First-principles data

Q: What does PBE give for La2PbTiO6 (R-3)?
A: The conventional cell volume (hexagonal axes) is 461.7 Å³, the number of formula units Z is 3 and the volume per atom is 15.39 Å³.